DFT results

PBEsol gives triclinic Sn2K2Se5O (No. 1) (remark: doubtful: it relaxed to a cell whose proportions differ from the given one's by over 8%) a bulk modulus K of 14 GPa.
PBEsol gives hexagonal Ti4SiC2S (No. 187) a bulk modulus K of 184 GPa.
PET-OMat-S (machine-learned potential) gives tetragonal Au2NiFe (No. 99) a bulk modulus K of 145 GPa.
r²SCAN gives rhombohedral ordered Zr0.75Ti0.25Zn2 (No. 160) a bulk modulus K of 114 GPa.
r²SCAN predicts that monoclinic Co3MnB4 (No. 11) has a bulk modulus K of 285 GPa.
r²SCAN+rVV10 predicts that TaF5 (Pnma) has a bulk modulus K of 16 GPa.
SevenNet-0 (machine-learned potential) gives orthorhombic NiCo3Nb2Si4 (No. 21) a bulk modulus K of 201 GPa.
PET-MAD-S 1.6 (machine-learned potential) gives Nb2TaIr (P42/mmc) a bulk modulus K of 180 GPa.
r²SCAN gives monoclinic Ba2CuB2O6 (No. 12) a bulk modulus K of 73 GPa.
r²SCAN+rVV10 gives C2H4BrN3 (P21/c) a bulk modulus K of 16 GPa.
r²SCAN+rVV10 predicts that Ba2SbBr (R-3m) has a bulk modulus K of 24 GPa.
r²SCAN predicts that orthorhombic SnZn2La2 (No. 65) has a bulk modulus K of 61 GPa.